With r2SCAN, we obtain for the (01-15) surface of In2TeSe (R3m) (remark: may be polar) an E_surf of 0.39 J m-2.
With r2SCAN+rVV10 with HSE06 band edges, we obtain for a film of Rh2P (110) [Fm-3m] on MgGeP2 (110) [I-42d] (remark: this method failed a lab check: a barrier's change between two metals on one substrate) an Ec − EF at the interface of 0.87 eV and an EF − Ev at the interface of 1.21 eV.
With r2SCAN+rVV10, we obtain for amorphous Sn53In28Hf19 oxide (remark: a learned potential made the glass) a volumetric mass density of 7.120 g/cm3, a Young's modulus of elasticity of 114.125 GPa, an avg. CN of cations of 5.878, a mean bond distance of 2.096 Å and a formation energy E_f of -2.133 eV/atom.
Calculations on amorphous Y0.8Ta0.2O1.03N0.44 deposited on 4H-SiC with r2SCAN with hybrid band edges (remark: a learned potential made the glass; this method failed a lab check: barrier for electrons) yield a band offset CBM(Y0.8Ta0.2O1.03N0.44) − CBM(4H-SiC) of -0.083 eV.
Calculations on Ca2LaRh2 (Immm) with r2SCAN yield a free-carrier plasma frequency of 3.23 eV, a root-mean-square Fermi velocity of 4.67 ×10⁵ m/s, a λ × ρ0 of 23.7 ×10⁻¹⁶ Ω m², a ħω_p,min of 2.54 eV, a max. plasma freq. of 3.97 eV and a ρλ product along the best axis of 18.5 ×10⁻¹⁶ Ω m².
With r2SCAN, we obtain for HfPr2S5 (Pnma) (remark: 4f levels left out) a dE_g/dP of -6.1 meV/GPa, a calculated volumetric deformation potential of the energy gap of 0.48 eV, a calculated hydrostatic deformation potential of the lowest direct gap (dE/d ln V) of 0.48 eV and a hydrostatic bulk modulus of 79.2 GPa.
Calculations on ReTlLi2Br8 (P-1) with HSE06 yield a calculated Eg^dir of 0.67 eV.
With r2SCAN, we obtain for a random alloy of Al0.117In0.883N (P63mc) an average In–N bond length of 2.16 Å and an average Al–N bond length of 1.93 Å.
Calculations on Ca3As4 (Fdd2) with r2SCAN+rVV10 yield an elastic tensor component C44 of 31.9 GPa, an elastic tensor component C55 of 23.9 GPa and an elastic tensor component C66 of 33.3 GPa.
Calculations on Zr4LiC2Bi (P-6m2) with r2SCAN yield a reflectance at 589 nm of 48.51 %, a n at 589 nm of 2.269, a 589 nm extinction coefficient of 2.635, a n at 193 nm of 1.644 and a 193 nm extinction coefficient of 1.921.
With r2SCAN, we obtain for Ga2Zn2Sr3 (C2/m) a shear modulus of 19.4 GPa, a Young's modulus of elasticity of 48.7 GPa, a Poisson ratio (ν) of 0.25, a ρ_calc of 4.36 g/cm3, a hydrostatic bulk modulus of 32.7 GPa and a universal anisotropy index (5G_V/GR + KV/KR − 6) of 0.44.
With LDA, we obtain for Ga2Ag2STe3 (Pm) (P1 ordering, 50% unlike pairs) (remark: doubtful: it includes the strain energy of another functional's geometry) a relative energy vs. C2 ordering of 98.31 meV/atom.
With r2SCAN+U+rVV10, we obtain for CsK2VCl6 (R3) a shortest V–Cl distance of 2.41 Å, a shortest K–Cl distance of 3.03 Å and a shortest Cs–Cl distance of 3.27 Å.
Calculations on Ir2SrGeSi (P4/nmm) with r2SCAN yield a CIE 1976 lightness of 77, a CIELAB a* of 6, a CIELAB yellow-blue coordinate b* of 4 and a C*ab of 7.
With r2SCAN, we obtain for a random alloy of Cu2Hg0.75Fe0.25SiS4 (Pmn21) a mean magnitude of ms(Fe) inside atomic spheres of 3.25 μB.
With vdW-DF3-opt2, we obtain for Tl2Ge2S3 (R-3m) an E_exfol of 19.1 meV Å⁻².
With r2SCAN+U, we obtain for Co3TiP4O16 (Pm) an elastic tensor component C46 of -3.8 GPa.
Calculations on perovskite BaZrS3 (Pnma) with r2SCAN+rVV10 yield an electron effective mass along the b axis of 0.26 m₀, an electron effective mass along [100] of 0.53 m₀ and an electron mass parallel to the c-axis of 0.58 m₀.
With r2SCAN, we obtain for chalcopyrite AlGaN2 a mean atomic volume of 10.9 A^3/atom.
With r2SCAN+rVV10, we obtain for CuCrO4 (Pnma) a magnetic moment per atom of 0.00 μB per atom.
Calculations on AgCoIrO6 (P-31c) with r2SCAN+U yield a Vzz at the Ag nucleus of 3.24 ×10²¹ V/m², an absolute value of eQV_zz/h at the cobalt nucleus of 6.93 MHz and a highest zero-field quadrupole resonance frequency of the Co nuclei of 1.36 MHz.
With RPBE, we obtain for the (0001) surface of Mg13Ag3 (P-6m2) an energy of hydrogen adsorption with the revised Perdew–Burke–Ernzerhof (RPBE) functional of -0.12 eV.
Calculations on Mn2MgF6 (R-3) with r2SCAN+U shifted to the HSE06 gap yield a static refractive index n(0) of 1.39, an electronic dielectric constant of 1.92, a n at 589 nm of 1.39, a static electronic birefringence of 0.001, a birefringence at 589 nm of 0.001 and an Abbe number (νd) of 82.
With r2SCANh, we obtain for NaCl-type NaBr a top Γ-point phonon frequency ν_max with the long-range dipole-dipole (LO-TO) correction of 208 cm^-1 and a LO phonon frequency at Γ of 208 cm^-1. Experimentally, it has a zone-centre LO phonon of 202 cm⁻¹ (NaCl type, infrared reflection analysis).
With r2SCAN, we obtain for SnNb6Sb (Amm2) a reflectivity at 450 nm of 52 %, a reflectivity at 550 nm of 54 %, a reflectivity at 633 nm of 56 % and a reflectivity at 650 nm of 57 %.
With r2SCAN+U+rVV10, we obtain for VTl2RbCl6 (R-3) a shortest V–Cl distance of 2.39 Å, a shortest Rb–Cl distance of 3.16 Å and a shortest Tl–Cl distance of 3.18 Å.
Calculations on ScAgF5 (Immm) with r2SCAN yield a mean atomic volume of 15.3 A^3/atom.
Calculations on Cu5S4 (I-42m) with r2SCAN yield a T_lum (film thickness 10 nm) of 88 %, a spectral width of the hyperbolic regime of 0.00 eV and a mean ε2 over 800–2500 nm (interband only, no Drude term) of 9.5.
Calculations on a (010)-oriented NiPt6Co2 surface (Fmmm) (slab thickness = 16.8 Å) with EAM (force field) yield an E_surf of 2.52 J m-2.
With r2SCAN, we obtain for W3Mo (R-3m) a free-carrier plasma frequency of 7.60 eV, a root-mean-square Fermi velocity of 9.29 ×10⁵ m/s, a λ × ρ0 of 8.35 ×10⁻¹⁶ Ω m², a ħω_p,min of 7.56 eV, a max. plasma freq. of 7.69 eV and a ρλ product along the best axis of 8.17 ×10⁻¹⁶ Ω m².
Calculations on IrCaGe (P4/nmm) with r2SCAN yield a mean atomic volume of 20.2 A^3/atom.
Calculations on a Li_Ca center in CaF2 (Fm-3m) with r2SCAN with HSE06 band edges yield a FWHM at 300 K of the luminescence from electron capture by a centre of charge 0 of 1.06 eV.